DFT results

Within r²SCAN, FInO$_{4}$PTl (No. 33) (temperature: 600, phases: crystal) is found to have a volume of the crystal at 600 K from ab initio molecular dynamics of 15.75 Å^3/atom.
cubic Na$_{3}$PSe$_{4}$ (temperature: 600, phases: crystal) was studied in r2SCAN+rVV10, where its volume of the crystal at 600 K from ab initio molecular dynamics equals 25.29 Å^3/atom.